DFT results

r2SCAN+rVV10 run on BaAgCrTe3 in P21/m finished: ∂Eg/∂p = 6.3 meV/GPa, computed change in band gap per unit volumetric strain = -0.25 eV, computed derivative of the smallest direct gap with respect to ln V = -0.25 eV, d ln M/d ln V = 0.40, bulk modulus B = 40.5 GPa
DFT-r2SCAN run on Ba3SrSb2O9 in P-1 finished: ∂Eg/∂p = 73.4 meV/GPa, computed change in band gap per unit volumetric strain = -6.90 eV, computed derivative of the smallest direct gap with respect to ln V = -6.56 eV, bulk modulus B = 94.1 GPa
DFT-r2SCAN run on P2 S6 Sr2 in P21/c finished: ∂Eg/∂p = -11.8 meV/GPa, computed change in band gap per unit volumetric strain = 0.37 eV, computed derivative of the smallest direct gap with respect to ln V = 0.37 eV, bulk modulus B = 31.8 GPa
DFT-r2SCAN run on Ba4YRu3O12 in Cm finished: ∂Eg/∂p = -2.3 meV/GPa, computed change in band gap per unit volumetric strain = 0.28 eV, computed derivative of the smallest direct gap with respect to ln V = 0.29 eV, d ln M/d ln V = 0.71, bulk modulus B = 119 GPa
DFT-r2SCAN run on Al1 Cr1 S3 in Pnma finished: ∂Eg/∂p = -5.8 meV/GPa, computed change in band gap per unit volumetric strain = 0.25 eV, computed derivative of the smallest direct gap with respect to ln V = 0.33 eV, d ln M/d ln V = 0.25, bulk modulus B = 43.4 GPa
DFT-r2SCAN run on Sr2ZnWO6 in P21/c finished: ∂Eg/∂p = -14.6 meV/GPa, computed change in band gap per unit volumetric strain = 2.20 eV, computed derivative of the smallest direct gap with respect to ln V = 1.93 eV, bulk modulus B = 151 GPa
DFT-r2SCAN run on Ba1 Nb1 O6 Rh1 in C2 finished: ∂Eg/∂p = -5.9 meV/GPa, computed change in band gap per unit volumetric strain = 0.42 eV, computed derivative of the smallest direct gap with respect to ln V = 0.17 eV, d ln M/d ln V = 0.10, bulk modulus B = 71.5 GPa
DFT-r2SCAN run on Ag2CuAlO4 in P2/m finished: ∂Eg/∂p = 0.3 meV/GPa, computed change in band gap per unit volumetric strain = -0.05 eV, computed derivative of the smallest direct gap with respect to ln V = -0.25 eV, d ln M/d ln V = 0.17, bulk modulus B = 159 GPa
r2SCAN+rVV10 run on Ba1 Cu2 Hf1 Se4 in I222 finished: ∂Eg/∂p = -138 meV/GPa, computed change in band gap per unit volumetric strain = 4.39 eV, computed derivative of the smallest direct gap with respect to ln V = 3.15 eV, bulk modulus B = 31.9 GPa
r2SCAN+U run on O9 Sn1 V3 in Cc finished: ∂Eg/∂p = -59.1 meV/GPa, computed change in band gap per unit volumetric strain = 2.26 eV, computed derivative of the smallest direct gap with respect to ln V = 1.93 eV, d ln M/d ln V = -0.05, bulk modulus B = 38.3 GPa
r2SCAN+U run on cobalt pyrophosphate (Co2P2O7) in P-1 finished: ∂Eg/∂p = -5.4 meV/GPa, computed change in band gap per unit volumetric strain = 0.74 eV, computed derivative of the smallest direct gap with respect to ln V = 0.51 eV, d ln M/d ln V = 0.05, bulk modulus B = 138 GPa
r2SCAN+rVV10 run on tetragonal silver iodide in P4/nmm finished: ∂Eg/∂p = -114 meV/GPa, computed change in band gap per unit volumetric strain = 1.96 eV, computed derivative of the smallest direct gap with respect to ln V = 1.96 eV, bulk modulus B = 17.1 GPa; vs experimental value: AgI (β, P63mc): bulk modulus = 24 GPa
r2SCAN+rVV10 run on zirconium triselenide (ZrSe3) in P21/m finished: ∂Eg/∂p = -141 meV/GPa, computed change in band gap per unit volumetric strain = 4.88 eV, computed derivative of the smallest direct gap with respect to ln V = 4.53 eV, bulk modulus B = 34.6 GPa
r2SCAN+U run on Tl2Mn(SeO4)2·6H2O in P21/c finished: ∂Eg/∂p = -70.4 meV/GPa, computed change in band gap per unit volumetric strain = 1.66 eV, computed derivative of the smallest direct gap with respect to ln V = 1.66 eV, d ln M/d ln V = 0.00, bulk modulus B = 23.6 GPa
r2SCAN+U run on Mn3(PO4)2 in P21/c finished: ∂Eg/∂p = 12.0 meV/GPa, computed change in band gap per unit volumetric strain = -1.06 eV, computed derivative of the smallest direct gap with respect to ln V = -1.02 eV, d ln M/d ln V = 0.05, bulk modulus B = 88.9 GPa
r2SCAN+rVV10 run on Bi1 In1 S3 in Ama2 finished: ∂Eg/∂p = -110 meV/GPa, computed change in band gap per unit volumetric strain = 3.11 eV, bulk modulus B = 28.4 GPa
DFT-r2SCAN run on potassium selenate tellurate (K2(H6TeO6)(SeO4)) in C2/c finished: ∂Eg/∂p = 61.3 meV/GPa, computed change in band gap per unit volumetric strain = -1.59 eV, computed derivative of the smallest direct gap with respect to ln V = -2.38 eV, bulk modulus B = 25.9 GPa
DFT-r2SCAN run on Sr2GdSbO6 in P21/c finished: ∂Eg/∂p = 50.8 meV/GPa, computed change in band gap per unit volumetric strain = -7.20 eV, computed derivative of the smallest direct gap with respect to ln V = -9.49 eV, d ln M/d ln V = 0.02, bulk modulus B = 142 GPa
r2SCAN+rVV10 run on Br4 In1 Na1 in P212121 finished: ∂Eg/∂p = -80.4 meV/GPa, computed change in band gap per unit volumetric strain = 1.13 eV, computed derivative of the smallest direct gap with respect to ln V = 1.18 eV, bulk modulus B = 14.0 GPa
r2SCAN+U run on Cr1 In2 O6 Sc1 in R3 finished: ∂Eg/∂p = 3.7 meV/GPa, computed change in band gap per unit volumetric strain = -0.69 eV, computed derivative of the smallest direct gap with respect to ln V = -1.01 eV, d ln M/d ln V = 0.19, bulk modulus B = 186 GPa